| crystal | space group | functional | remark | result |
|---|---|---|---|---|
| RaThAuHgPb2 | P3m1 | DFT (r2SCAN) | - | conventional cell volume (Z = 1) 193.1 Å³ |
| HfWC2 | R-3m | MACE-MPA-0 (machine-learned potential) | - | conventional cell volume (hexagonal axes, Z = 3) 134.8 Å³ |
| Mn2GeSe4 | Cmmm | DFT (r2SCAN) | not the ground state | conventional cell volume (Z = 2) 305.3 Å³ |
| SiC | Amm2 | PET-OMat-S (machine-learned potential) | - | conventional cell volume (Z = 8) 175.7 Å³ |
| Pd2AgCu3 | P4/mmm | HISS | - | conventional cell volume (Z = 1) 83.53 Å³ |
| Sc4CPb2 | I4/mmm | DFT (PBEsol) | doubtful: it relaxed to a cell whose proportions differ from the given one's by over 8% | conventional cell volume (14 atoms) 294.4 Å³ |
| InGaAl2O6 | Cm | PET-OMat-S (machine-learned potential) | doubtful: it relaxed to a cell whose proportions differ from the given one's by over 8% | conventional cell volume 219.1 Å³; number of formula units Z 2 |
| ZrNiAg2 | Pmmm | DFT (r2SCAN) | - | conventional cell volume 272.6 Å³; number of atoms in the cell 16 |
| Pt2GeBi | Pbcm | DFT (PBEsol) | - | conventional cell volume (Z = 4) 312.5 Å³ |
| CsBaInP2 | P-4m2 | PET-OMAD-S (machine-learned potential) | - | conventional cell volume 202.0 Å³; number of atoms in the cell 5; volume per atom 40.41 Å³ |
| FeAl6Ge2 | P-62m | PET-OMat-S (machine-learned potential) | - | conventional cell volume (9 atoms) 145.5 Å³ |
| La2Ru3Pd4 | Fmmm | MACE-MPA-0 (machine-learned potential) | - | conventional cell volume (Z = 4) 675.4 Å³; volume per atom 18.76 Å³ |
| Sc4Pd2AgAu | R-3m | DFT (r2SCAN) | - | conventional cell volume (hexagonal axes) 449.8 Å³; number of formula units Z 3 |
| ScAlF6 | Fm-3m | r2SCAN+D3(BJ) | - | conventional cell volume (32 atoms) 441.4 Å³ |
| SrCaTa2Nb2O12 | P2/c | r2SCANh | - | conventional cell volume 465.5 Å³; number of formula units Z 2 |
| Pd6AgAu3Sn2 | Cm | DFT (PBEsol) | - | conventional cell volume 387.6 Å³; number of formula units Z 2 |
| Zr3GeAs | Cmcm | vdW-DF2 | - | conventional cell volume (Z = 4) 458.8 Å³ |
| InOF (indium oxyfluoride) | Cmmm | DFT (r2SCAN) | - | conventional cell volume 164.0 Å³; number of formula units Z 4; volume per atom 13.67 Å³ |
| Ta4NbW | C2/m | DFT (PBEsol) | - | conventional cell volume (Z = 2) 207.0 Å³ |
| ordered Sc0.5Al0.5N | Pmmn | RPBE | - | conventional cell volume (8 atoms) 82.10 Å³ |
| Eu3As2S8 | R-3c | r2SCAN+rVV10 | - | conventional cell volume (hexagonal axes) 1948 Å³; number of atoms in the cell 78; volume per atom 24.98 Å³ |
| BaAu2Ga2 | I4/mmm | DFT (PBEsol) | - | conventional cell volume 224.3 Å³; number of formula units Z 2; volume per atom 22.43 Å³ |
| CoCu6Ga8 | Pm-3m | DFT (r2SCAN) | - | conventional cell volume (Z = 1) 202.9 Å³; volume per atom 13.53 Å³ |
| CaSn(BO3)2 | P6_3/m | DFT (r2SCAN) | - | conventional cell volume (20 atoms) 222.8 Å³ |